Computed values

| compound | symmetry | theory | result |
|---|---|---|---|
| cubic BrClSr | F-43m, no. 216 | r²SCAN | unit cell volume (Z = 4) 374.8 Å³ |
| alpha-cristobalite O2Si | P41212, no. 92 | r²SCAN | unit cell volume (12 atoms) 171.9 Å³ |
| trigonal Al6As7BiIn2 | P3m1, no. 156 | r²SCAN | unit cell volume 402.7 Å³; number of atoms in the cell 16 |
| Cd2SeTe | P-4m2 | GGA-PBEsol | unit cell volume 124.6 Å³; number of atoms in the cell 4 |